{"formula": "Ru2CuPtO8", "sg": "Immm", "case": "-1% biaxial strain in the (100) plane", "xc": "r²SCAN+SOC", "density of states within about 0.4 eV of the Fermi level [states/eV per atom]": 0.577, "energy relative to the unstrained cell [meV/atom]": 2.251, "mean in-plane stress, positive in tension [GPa]": -3.408}
{"formula": "ZnCu2Al2Te6", "sg": "P1", "xc": "DFT-r2SCAN", "density of states within about 0.4 eV of the Fermi level [states/eV per atom]": 0.443}
{"formula": "Ir6GaAl5", "sg": "Cmmm", "case": "on the lattice of Co6GaAl5", "xc": "r²SCAN+rVV10", "density of states within about 0.4 eV of the Fermi level [states/eV per atom]": 0.207}
{"formula": "TiNi2Si3", "sg": "I4/mmm", "case": "Cu_Ni (5-fold site), 1 in 16", "xc": "DFT-PBEsol", "remark": "doubtful: it relaxed to a cell whose proportions differ from the given one's by over 8%", "density of states within about 0.4 eV of the Fermi level [states/eV per atom]": 0.451}
{"formula": "NiBiTe", "sg": "P3m1", "xc": "DFT (LDA)", "density of states within about 0.4 eV of the Fermi level [states/eV per atom]": 0.483}
{"formula": "IrGa", "sg": "Pnma", "xc": "DFT-r2SCAN", "density of states within about 0.4 eV of the Fermi level [states/eV per atom]": 0.583, "shear modulus (Hill average) [GPa]": 44.49, "Young's modulus (Hill average) [GPa]": 121.7, "Poisson's ratio (Hill average)": 0.368, "longitudinal speed of sound in a polycrystal [km/s]": 3.846, "transverse speed of sound in a polycrystal [km/s]": 1.757}
{"formula": "TaV", "sg": "P4/mmm", "case": "3 + 3 superlattice", "xc": "DFT-HSE06", "density of states within about 0.4 eV of the Fermi level [states/eV per atom]": 1.110}
{"formula": "TiFePt2", "sg": "P4/mmm", "case": "V_Pt (q = 0), 32-atom cell", "xc": "DFT-r2SCAN", "remark": "doubtful", "density of states within about 0.4 eV of the Fermi level [states/eV per atom]": 0.470, "spin polarisation near the Fermi level [%]": -62.53, "net spin moment of the cell [μB]": 15.09, "largest spin moment on one atom [μB]": 2.877}